Simulation summary

compound; space group; method; r2SCAN band gap with spin-orbit coupling [eV]
orthorhombic PtGeS; Pca21; r2SCAN with spin–orbit coupling; 1.04
monoclinic Cs2TlPaS4; P2/m; r2SCAN with spin–orbit coupling; 1.02
hexagonal SiP2O7 (silicon pyrophosphate); P63/m; r2SCAN with spin–orbit coupling; 6.98
hexagonal SrHfSi3O9; P-6c2; r2SCAN with spin–orbit coupling; 5.40
rhombohedral SrPtF6; R-3m; r2SCAN with spin–orbit coupling; 2.85
triclinic SnP2O7 (tin(IV) pyrophosphate); P-1; r2SCAN with spin–orbit coupling; 5.08
monoclinic Sn2SCl2; P21/m; r2SCAN with spin–orbit coupling; 1.68